Calculated properties

We ran PET-MAD-S 1.6 (machine-learned potential) on Hf3Pd2Pb3 [P-62m] and found that its unit-cell volume is 170.5 Å³, its number of atoms in the cell is 8 and its volume per atom is 21.31 Å³. We ran r2SCAN on monoclinic KBa$_{2}$VO$_{5}$ [Cc] and found that its cell volume (36 atoms) is 626.8 Å³ and its volume per atom is 17.41 Å³. When Cd2AsBr [P3m1] is calculated with PBEsol, the unit cell volume is 106.1 Å³ and the number of atoms in the cell is 4. When monoclinic GaAlTe$_{2}$ [Cm] is calculated with optB86b-vdW, the unit cell volume is 743.3 Å³ and the number of formula units Z is 6. When trigonal SrB$_{2}$O$_{3}$F$_{2}$ [P31m] is calculated with rev-vdW-DF2, the cell volume V (Z = 1) is 79.12 Å³. We ran SevenNet-0+D3(BJ) (machine-learned potential) on orthorhombic KLaHf$_{2}$O$_{6}$ [Amm2] and found that its unit-cell volume is 277.2 Å³ and its number of formula units Z is 2. We ran r2SCAN on Zr10Hg3Sb3 [P-62m] and found that its conventional cell volume (16 atoms) is 357.9 Å³. We ran r2SCAN on orthorhombic CaAuSn [Pnma] and found that its conventional cell volume (12 atoms) is 286.8 Å³ and its volume per atom is 23.90 Å³. We ran PBEsol on hexagonal Sc$_{2}$CuGeN$_{4}$ [P-6m2] and found that its unit cell volume (Z = 1) is 96.24 Å³. We ran r2SCAN+rVV10 on Si4H8N2S2 [C2/c] and found that its conventional cell volume is 881.8 Å³ and its number of formula units Z is 4. When wurtzite cadmium sulfide [P6$_{3}$mc] is calculated with CHGNet 0.3.0 (machine-learned potential), the unit cell volume (Z = 2) is 104.9 Å³. When orthorhombic Ca$_{2}$TaO$_{4}$ [Cmce] is calculated with MACE-MPA-0 (machine-learned potential), the unit-cell volume (28 atoms) is 384.1 Å³. When tetragonal Ru$_{2}$CoAl$_{2}$ [I4/mmm] is calculated with PET-OMat-S (machine-learned potential), the volume of the unit cell (Z = 2) is 134.7 Å³ and the volume per atom is 13.47 Å³. When NaIrGe [Pnma] is calculated with r2SCAN, the unit-cell volume (Z = 4) is 208.8 Å³. We ran HSE06 on Hf2Ti2N [Cmmm] and found that its unit-cell volume (10 atoms) is 165.5 Å³ and its volume per atom is 16.55 Å³. We ran r2SCAN on hexagonal ScNi$_{2}$As [P6$_{3}$/mmc] and found that its volume of the unit cell (8 atoms) is 112.3 Å³.